DFT results

At the DFT (PBEsol) level, cadmium selenide in No. 59 shows a unit cell volume (Z = 6) of 369.3 Å³.

At the r2SCAN meta-GGA level, SnGe3Se3Te in R3m shows a volume of the conventional unit cell (hexagonal axes) of 621.9 Å³ and a number of formula units Z of 3.

According to r2SCAN meta-GGA, CdSb2O4 in No. 12 has a unit cell volume of 465.1 Å³ and a number of formula units Z of 4.

According to r2SCAN meta-GGA, Pt3Cu2Ga2 in No. 72 has a unit cell volume of 406.3 Å³, a number of formula units Z of 4 and a volume per atom of 14.51 Å³.

According to DFT-LDA, Cu2InGaSe4 in I-4 has a cell volume of 362.7 Å³ and a number of atoms in the cell of 16.

According to PET-OMat-S (machine-learned potential), Ir2Pd4Ge2Si in No. 6 has a unit-cell volume of 136.7 Å³ and a number of formula units Z of 1.

At the r²SCAN+rVV10 level, Nb6Mo4CoRu in No. 139 shows a volume of the unit cell of 387.5 Å³ and a number of formula units Z of 2.

According to AM05, Li2NbBiS6 in No. 148 has a unit-cell volume (hexagonal axes) of 640.8 Å³, a number of formula units Z of 3 and a volume per atom of 21.36 Å³.

At the EAM (force field) level, MoPd5CuAg in Fmm2 shows a unit-cell volume of 484.6 Å³ and a number of atoms in the cell of 32.

At the DFT (PBE) level, ordered K1.5Na0.5O in No. 72 shows a unit cell volume of 485.8 Å³, a number of atoms in the cell of 24 and a volume per atom of 20.24 Å³.

According to Stillinger-Weber (force field), Cd3Hg2Se3Te2 in No. 8 has a conventional cell volume of 602.4 Å³ and a number of atoms in the cell of 20.

At the r2SCAN meta-GGA level, TaMn6RuAs2 in No. 99 shows a unit cell volume of 146.9 Å³ and a number of atoms in the cell of 10.

At the r2SCAN meta-GGA level, RbSc(SeO3)2 in No. 186 shows a cell volume V (20 atoms) of 335.6 Å³.

According to r2SCAN meta-GGA, Mg3Ta2O8 in No. 15 has a unit cell volume (Z = 4) of 640.1 Å³.

At the PET-MAD-S 1.6 (machine-learned potential) level, vacancy-ordered double perovskite cesium hexachlorostannate shows a volume of the conventional unit cell of 1148 Å³ and a number of formula units Z of 4.

At the r2SCAN meta-GGA level, In2Al3Sb5 in No. 160 shows a unit cell volume (hexagonal axes) of 949.6 Å³ and a number of formula units Z of 3.

According to DFT-LDA, LiCuSc2Te4 in No. 121 has a unit cell volume of 476.9 Å³ and a number of atoms in the cell of 16.

At the r²SCAN+rVV10 level, Bi2Te3-type indium(III) telluride in No. 166 shows a volume of the unit cell (hexagonal axes, 15 atoms) of 464.1 Å³ and a volume per atom of 30.94 Å³.

At the r2SCAN meta-GGA level, Au3P2 in No. 191 shows a unit cell volume (Z = 1) of 133.8 Å³.

According to DFT (PBEsol), scandium niobate in No. 115 has a conventional cell volume of 62.43 Å³ and a number of formula units Z of 1.

According to r2SCAN meta-GGA, hafnium disulfide in No. 166 has a unit cell volume (hexagonal axes) of 234.7 Å³ and a number of atoms in the cell of 9.

At the DFT (PBEsol) level, Ba2FeSnO6 in No. 47 shows a volume of the conventional unit cell of 263.1 Å³ and a number of formula units Z of 2.

At the r2SCAN meta-GGA level, Zr6CoAl2 in No. 189 shows a unit cell volume of 181.6 Å³ and a number of formula units Z of 1.

At the r2SCAN meta-GGA level, Ti3Fe5Co4Si4 in Fm-3m shows a volume of the conventional unit cell of 1454 Å³ and a number of atoms in the cell of 128.